DFT results

According to r²SCAN+U, K4MnF6 (space group #167) (remark: the magnetic order is undecided) has a total magnetic moment of 5.00 μB/formula unit.
At the r²SCAN+rVV10 level, Sn(OH)Br (space group #12) shows a total magnetic moment of 0.00 μB/formula unit.
According to r²SCAN, RbKPdTeO5 (space group Pmmn) has a total magnetic moment of 0.00 μB/formula unit.
At the r²SCAN level, LiYScIr (space group P4/nmm) shows a total magnetic moment of 0.00 μB/formula unit.